First-principles data

r2SCAN with HSE06 band edges gives substitutional phosphorus on the silicon site (PSi) in Ag2ZnSiS4 in Pc (remark: further charges may be stable) a transition level ε(+1/-1) measured from the VBM of 2.16 eV and a transition level ε(+1/-1) measured down from the CBM of 0.79 eV.
r2SCAN with HSE06 band edges gives interstitial V in sulvanite Cu3VS4 in P-43m a transition level ε(+2/+1) measured from the VBM of 0.57 eV and a transition level ε(+2/+1) measured down from the CBM of 1.47 eV.
HSE06 predicts that a phosphorus vacancy (VP) in IrPTe in Pbca has a transition level ε(+1/0) measured from the VBM of 0.89 eV, a transition level ε(+1/0) measured down from the CBM of 0.64 eV, a transition level ε(0/-1) measured from the VBM of 1.13 eV, a transition level ε(0/-1) measured down from the CBM of 0.40 eV, a transition level ε(-1/-2) measured from the VBM of 1.36 eV and a transition level ε(-1/-2) measured down from the CBM of 0.17 eV.
HSE06 gives substitutional carbon on the nitrogen site (CN) in Sr3WN4 in Pmn2_1 (Wyck. 4b, frac. coords. 0.2 0.69 0.55) (remark: further charges may be stable) a transition level ε(+3/+2) measured from the VBM of 0.66 eV, a transition level ε(+3/+2) measured down from the CBM of 2.47 eV, a transition level ε(+2/0) measured from the VBM of 0.76 eV, a transition level ε(+2/0) measured down from the CBM of 2.37 eV, a transition level ε(0/-1) measured from the VBM of 1.55 eV and a transition level ε(0/-1) measured down from the CBM of 1.58 eV.
r2SCAN with HSE06 band edges gives substitutional fluorine on the oxygen site (FO) in SrGa2O4 (strontium gallate) in P2_1/c (reduced coordinates (0.19, 0.72, 0.42), position 4e) a transition level ε(+1/0) measured from the VBM of 3.75 eV and a transition level ε(+1/0) measured down from the CBM of 0.78 eV.
HSE06 gives substitutional magnesium on the scandium site (MgSc) in Rb2YScTe4 in P2/m a transition level ε(0/-1) measured from the VBM of 0.04 eV and a transition level ε(0/-1) measured down from the CBM of 1.72 eV.
DD-RSH-CAM gives F on O's site in beta-TeO2 in Pbca (site 8c at 0.21 0.08 0.67) a transition level ε(+1/-1) measured from the VBM of 3.21 eV and a transition level ε(+1/-1) measured down from the CBM of 0.83 eV.
HSE06 gives a calcium–nitrogen defect pair (CaHf–NO) in monoclinic hafnium oxide in P2_1/c a transition level ε(0/-2) measured from the VBM of 2.44 eV, a transition level ε(0/-2) measured down from the CBM of 3.25 eV, a transition level ε(-2/-3) measured from the VBM of 2.50 eV and a transition level ε(-2/-3) measured down from the CBM of 3.19 eV.
r2SCAN with HSE06 band edges predicts that an oxygen vacancy (VO) in RbZn2(BO3)Cl2 in R32 (remark: further charges may be stable) has a transition level ε(+2/0) measured from the VBM of 2.24 eV and a transition level ε(+2/0) measured down from the CBM of 3.36 eV.
DD-RSH-CAM predicts that an oxygen vacancy (VO) in Lu2O2(O2) in C2/m (Wyckoff position 4i (0.4, 0, 0.55)) has a transition level ε(0/-1) measured from the VBM of 4.06 eV, a transition level ε(0/-1) measured down from the CBM of 3.48 eV, a transition level ε(-1/-2) measured from the VBM of 4.36 eV, a transition level ε(-1/-2) measured down from the CBM of 3.17 eV, a transition level ε(-2/-3) measured from the VBM of 4.48 eV and a transition level ε(-2/-3) measured down from the CBM of 3.06 eV.
DD-RSH-CAM predicts that magnesium on the potassium site (MgK) in K2MgH4 in I4/mmm has a transition level ε(+1/0) measured from the VBM of 4.32 eV, a transition level ε(+1/0) measured down from the CBM of 1.79 eV, a transition level ε(0/-1) measured from the VBM of 4.47 eV and a transition level ε(0/-1) measured down from the CBM of 1.64 eV.
DD-RSH-CAM gives antimony on the selenium site (SbSe) in ScSbSe3 in R3m (position 3a, x/a = 0, y/b = 0, z/c = 0.82) a transition level ε(0/-1) measured from the VBM of 0.01 eV and a transition level ε(0/-1) measured down from the CBM of 1.25 eV.
HSE06 predicts that a native magnesium interstitial (Mg_i) in antifluorite magnesium stannide (remark: further charges may be stable) has a transition level ε(+2/+1) measured from the VBM of 0.17 eV, a transition level ε(+2/+1) measured down from the CBM of 0.03 eV, a transition level ε(+1/0) measured from the VBM of 0.20 eV and a transition level ε(+1/0) measured down from the CBM of 0.00 eV.
HSE06 predicts that substitutional niobium on the molybdenum site (NbMo) in rocksaline MgMoN2 has a transition level ε(0/-1) measured from the VBM of 0.03 eV and a transition level ε(0/-1) measured down from the CBM of 1.22 eV.
r2SCAN with HSE06 band edges predicts that substitutional tin on the bismuth site (Sn_Bi) in tetragonal scheelite bismuth vanadate has a transition level ε(+1/-1) measured from the VBM of 2.12 eV and a transition level ε(+1/-1) measured down from the CBM of 1.17 eV.
HSE06 gives substitutional boron on the silicon site (BSi) in K2Si2O5 (potassium disilicate) in Cc (position 4a, x/a = 0.34, y/b = 0.48, z/c = 0.64) (remark: further charges may be stable) a transition level ε(0/-1) measured from the VBM of 2.20 eV and a transition level ε(0/-1) measured down from the CBM of 3.97 eV.